First-principles data

BaSiTe3 [C2/m] by r²SCAN → unit cell volume (20 atoms) 732.3 Å³, volume per atom 36.61 Å³
FrMnBi [P4/nmm] by SOGGA → unit cell volume (6 atoms) 205.8 Å³
Pt4Cd3Al [I4/mmm] by SevenNet-0 (machine-learned potential) → unit cell volume (16 atoms) 271.2 Å³, volume per atom 16.95 Å³
MgH2MoO5 [P-1] by PBE → unit cell volume (Z = 2) 220.2 Å³